FeCo3Pd (No. 2), P-1 ordering, 62% unlike pairs; HSE12; magnetic moment per atom: 1.9 μB per atom
KScTe2 (No. 166); HSE06; magnetic moment per atom: 0.0 μB per atom
Ca2LaY5Te8 (P4/mmm); r²SCAN+rVV10; magnetic moment per atom: 0.0 μB per atom
Y2H3Te (No. 164); r²SCAN; magnetic moment per atom: 0.0 μB per atom
GaVO3 (No. 11); r²SCAN+U; magnetic moment per atom: 0.0 μB per atom
CeNiGe2 (No. 63); r²SCAN; magnetic moment per atom: 0.0 μB per atom
NiRuF6 (No. 148); r²SCAN+U+rVV10; magnetic moment per atom: 0.0 μB per atom